First-principles data

Compound  Symmetry  Case  Theory  Remark  Result
La2CrSbO7  Imma  -  r2SCAN+U  -  root-mean-square displacement of antimony atoms along a at 298 K 0.050 angstrom; Sb rms displacement from equilibrium along b, ⟨u_b²⟩^(1/2), at 298 K 0.051 angstrom; root mean square atomic displacement (Sb, ∥ c, 298 K) 0.051 angstrom; root-mean-square displacement of oxygen atoms along a at 298 K 0.074 angstrom; O rms displacement from equilibrium along b, ⟨u_b²⟩^(1/2), at 298 K 0.075 angstrom; root mean square atomic displacement (O, ∥ c, 298 K) 0.075 angstrom
AgTaS₃  Cmcm  Ta-site vanadium, defect formation energy minimized over growth conditions  r2SCAN with HSE06 band edges  -  formation energy in the +2 charge state with the Fermi level at the valence band maximum 1.86 eV; formation energy in the +1 charge state with the Fermi level at the valence band maximum 1.50 eV; formation energy in the 0 charge state with the Fermi level at the valence band maximum 1.27 eV; formation energy in the -1 charge state with the Fermi level at the valence band maximum 1.49 eV; formation energy in the -2 charge state with the Fermi level at the valence band maximum 2.86 eV
Nd3Ir  Pnma  -  r2SCAN  4f levels left out  density of states at the Fermi level with spin-orbit coupling 0.92 per eV per atom
Mg₂InAl  Pmmm  -  r2SCAN  -  ηQ(Al) 0.75; absolute value of the nuclear quadrupole coupling constant of aluminum 2.90 MHz; highest Al NQR frequency 0.800 MHz
TlPSe2S  Immm  -  r2SCAN+rVV10  -  energy above the convex hull 7 meV atom⁻¹; E_coh 3.18 eV/atom; theoretical density 5.38 g cm⁻³; formation enthalpy with spin-orbit coupling -0.273 eV/atom
Sc6BBi2  Fm-3m  -  r2SCAN  -  density of states at the Fermi level with spin-orbit coupling 0.64 per eV per atom
Ag₂Au₃Al₂  C2/m  -  r2SCAN  -  V/N 17.4 Å³/atom
NbMn4In  F-43m  -  r2SCAN  -  average Bader volume of Nb 16.5 Å³; average Bader volume of Mn 13.5 Å³; average Bader volume of In 18.3 Å³